Formula  Symmetry  System  Theory  Result
rhombohedral lanthanum aluminum oxide  R$\bar{3}$c  (Hf$_\text{Al}$ + Si$_\text{Al}$) complex  DFT (r2SCAN)  lowest energy found relative to the nearest pair (charge +2, 5.36 Å apart) 0.06 eV; lowest energy found relative to the nearest pair (charge +2, 5.37 Å apart) 0.07 eV
2H-tungsten disulphide  P6$_3$/mmc  (Mo$_\text{W}$ + N$_\text{S}$) complex  DFT (r2SCAN)  lowest energy found relative to the nearest pair (charge -1, 3.96 Å apart) -0.08 eV; lowest energy found relative to the nearest pair (charge -1, 4.6 Å apart) -0.08 eV; lowest energy found relative to the nearest pair (charge -1, 5.06 Å apart) -0.10 eV
ZB indium(III) phosphide  -  (C$_\text{P}$ + Se$_\text{P}$) complex  DFT (r2SCAN)  lowest energy found relative to the nearest pair (charge 0, 5.91 Å apart) 0.09 eV